FeCoNi2 (R3m) | DFT (PBEsol) (remark: another spin order may be lower) | magnetic moment: 5.68 μB per formula unit
AlFeO5Sr2 (No. 46) | r2SCAN+U | magnetic moment: 0.00 μB per formula unit
hexagonal holmium sesquioxide | DFT (r2SCAN) (remark: 4f moments left out) | magnetic moment: 0.00 μB per formula unit
Cl7Cu2Rb3 (No. 68) | r2SCAN+rVV10 | magnetic moment: 0.00 μB per formula unit
Co4InMn2Zn (No. 123) | WC (remark: another spin order may be lower) | magnetic moment: 7.74 μB per formula unit
Al2O7SiSr2 (No. 4) | hybrid DFT (HSE06) | magnetic moment: 0.00 μB per formula unit
CoPd2Ag (P4/mmm) | DFT (r2SCAN) | magnetic moment: 0.00 μB per formula unit
AsBaCdF (No. 129) | r2SCAN+rVV10 | magnetic moment: 0.00 μB per formula unit
h-gallium monotelluride | HSE06+D3 | magnetic moment: 0.00 μB per formula unit
CuSn3Sr (No. 65) | DFT (r2SCAN) | magnetic moment: 0.00 μB per formula unit
GeH2MgO4 (No. 4) | r2SCAN+rVV10 | magnetic moment: 0.00 μB per formula unit
Cr6PSb5 (No. 155) | DFT (PBEsol) (remark: another spin order may be lower) | magnetic moment: 14.07 μB per formula unit